Calculations on Sc4RhZn2Al (R-3m, rhombohedral) with r²SCAN yield a shortest Sc–Rh bond length of 2.73 Å, a shortest Sc–Zn bond length of 2.80 Å and a shortest Sc–Al bond length of 2.92 Å.

Calculations on C18H16Cl2N4O2S2 (P-1, triclinic) with r²SCAN+rVV10 yield a shortest H–N bond length of 1.02 Å, a shortest C–H bond length of 1.08 Å, a shortest C–O bond length of 1.23 Å, a shortest C–N bond length of 1.33 Å, a dNN(C–C) of 1.38 Å and a shortest C–S bond length of 1.68 Å.